Calculated properties

Q: What does DFT (r2SCAN) give for ZrTi2Sb3 (P63/mmc)?
A: The total spin moment per formula unit is 0.00 μB.

Task: estimate the DFT (r2SCAN) result for CsLiAu₂ (Pmmn).
Answer: total spin moment per formula unit 0.00 μB

Task: estimate the revPBE result for CoAgCu3 (Imm2) (remark: another spin order may be lower).
Answer: total spin moment per formula unit 1.62 μB

Task: estimate the r²SCAN+rVV10 result for NaB₂F₇ (P2₁).
Answer: total spin moment per formula unit 0.00 μB

Q: What does r²SCAN+U give for CoTaRe₂O₅ (Pm)?
A: The total spin moment per formula unit is 0.00 μB.

Q: What does r²SCAN+U give for CaNiPd3O8 (R-3m)?
A: The total spin moment per formula unit is 0.00 μB.

Q: What does DFT (r2SCAN) give for NbFe₂Ni₅ (I4/mmm) (remark: another spin order may be lower)?
A: The total spin moment per formula unit is 6.60 μB.

Task: estimate the DFT (r2SCAN) result for IrCo₃ (Pm3̄m).
Answer: total spin moment per formula unit 6.91 μB